Formula & Space group & Method & Product of resistivity and electron mean free path along the least favourable axis [×10⁻¹⁶ Ω m²] \\
\hline
ScPtZn3 & P21/m & r2SCAN meta-GGA & 42.3 \\